DFT-r2SCAN predicts that MgNi6Al5 (Immm, no. 71) has a shortest Ni–Al distance of 2.46 Å and a shortest Mg–Ni distance of 2.54 Å. r2SCAN+rVV10 predicts that CaPdSb2 (Cmcm, no. 63) has an ω_p of 4.72 eV, an RMS Fermi velocity of 7.75 ×10⁵ m/s, a ρλ of 18.2 ×10⁻¹⁶ Ω m², a lowest free-carrier plasma energy of 2.59 eV, a largest principal value of ω_p of 6.40 eV and a ρλ product along the best axis of 11.0 ×10⁻¹⁶ Ω m². DFT-r2SCAN predicts that GdScO3 (P21/m, no. 11) has a net magnetic moment μ of 1.40 μB/atom. DFT-r2SCAN predicts that MgLaNi2P2 (P-3m1) (-1.5% biaxial strain in the (11-20) plane, other dimensions held) has a lowest ω_opt(Γ) (< 0 if imaginary) of 121.9 1/cm. DFT-r2SCAN predicts that Pd8In2Se (P4/mmm) has an elastic shear modulus of 51.3 GPa, a Young's modulus of elasticity of 138 GPa, a Poisson's ratio of 0.35, a ρ of 10.7 g/cm^3, a bulk modulus of elasticity of 152 GPa and a universal anisotropy index A^U of 0.40. r2SCAN with HSE06 band edges predicts that substitutional N on the O site (NO) in ordered AgGa0.5Al0.5O2 (P-3m1, no. 164) (2d site (1/3, 2/3, 0.08), chemical potentials fixed by the decomposition products) (remark: further charges may be stable) has a defect formation energy ΔH_D,q (q = -1, E_F = E_V) of 5.77 eV. DFT-r2SCAN predicts that La2MgAu3Sn4 (P-4m2, no. 115) has a lanthanum 5d density of states at the Fermi energy per eV per lanthanum atom of 0.63, a lanthanum 4f density of states at the Fermi energy per eV per lanthanum atom of 0.10, a gold 5d density of states at the Fermi energy per eV per gold atom of 0.098, a tin 5s density of states at the Fermi energy per eV per tin atom of 0.057 and a tin 5p density of states at the Fermi energy per eV per tin atom of 0.29. r2SCAN, Reuss's bound at 300 K gives LiCa3Al6O12 (P63mc, no. 186) a r2SCAN Reuss-averaged bulk modulus at room temperature of 50.1 GPa. DFT-r2SCAN predicts that UCuSb2 (P21/m, no. 11) has an occupation n_6d per U atom of 2.7, an occupation n_5f per U atom of 3.1, a band center ε_5f − E_F of occupied U states of -0.60 eV, an occupation n_3d per Cu atom of 9.7, a band center ε_3d − E_F of occupied Cu states of -3.36 eV and an occupation n_5s per Sb atom of 1.5. r2SCAN+rVV10 predicts that LaSc2NbS6 (Cmcm, no. 63) has a net magnetic moment μ of 0.00 μB/atom. DFT-HSE06 gives ordered GaP0.25As0.5Sb0.25 (I-4, no. 82) (-2% uniaxial deformation along [110]) a lowest ω_opt(Γ) (< 0 if imaginary) of 78.30 1/cm. r2SCAN+rVV10 gives amorphous silicon-tellurium-selenium (5 at.% Si, 32 at.% Te and 63 at.% Se) (remark: a learned potential made the glass) a harmonic vibrational heat capacity per unit mass at 500 K of 0.266 J g⁻¹ K⁻¹ and a harmonic vibrational heat capacity per unit mass at 600 K of 0.268 J g⁻¹ K⁻¹.